First-principles data

With vdW-DF-cx, we obtain for chalcopyrite CuAlSe2 (I-42d) an E_form of -0.60 eV/atom.
Calculations on Rb2ErInI6 (R-3) with r²SCAN+rVV10 yield an E_form of -1.41 eV/atom.
Experimentally, NbC (NaCl type, Fm-3m) has a formation enthalpy of -33 kcal/mol (298 K). With r2SCAN meta-GGA, we obtain for B1 NbC (nonmagnetic calculation) an E_form of -0.64 eV/atom.
Calculations on La2Au3Al4Ge (P4mm) with r2SCAN meta-GGA yield an E_form of -0.79 eV/atom.
Calculations on SrAlF6 (Fm-3m) with WC yield an E_form of -3.14 eV/atom.
Calculations on LaGdO2 (R-3m) with r2SCAN meta-GGA yield an E_form of -3.06 eV/atom.
Calculations on RuRh3 (Cmmm) with optB86b-vdW yield an E_form of 0.03 eV/atom.
Calculations on In4N3As (Pmm2) with HSE06 hybrid DFT yield an E_form of 0.12 eV/atom.
Calculations on ZrBe13 (Fm-3c) with r2SCAN meta-GGA yield an E_form of -0.21 eV/atom.
With r2SCAN meta-GGA, we obtain for Rb2CN2 (C2/m) an E_form of -0.56 eV/atom.
With AM05, we obtain for TaTiNbW4Cr (R-3m) (R-3m ordering, 100% unlike pairs) (remark: doubtful: it includes the strain energy of another functional's geometry) an E_form of 0.02 eV/atom.
Calculations on SrSb2Te8Se2 (C2221) with r2SCAN meta-GGA yield an E_form of -0.31 eV/atom.
With r2SCAN meta-GGA, we obtain for Hf4Co2Al5 (P2/m) an E_form of -0.41 eV/atom.
Calculations on Ag2CuAsS4 (I-42m) with r²SCAN+D3(BJ) (remark: doubtful: it includes the strain energy of another functional's geometry) yield an E_form of -0.19 eV/atom.
As measured, Si2Te3 (P-31c) has a formation enthalpy of -18.6 kcal/mol (298 K). With r²SCAN+rVV10, we obtain for Si2Te3 (P-31m) an E_form of -0.07 eV/atom.
With TPSS, we obtain for Sr2Nb2O7 (C2/m) (remark: doubtful: it includes the strain energy of another functional's geometry) an E_form of -2.93 eV/atom.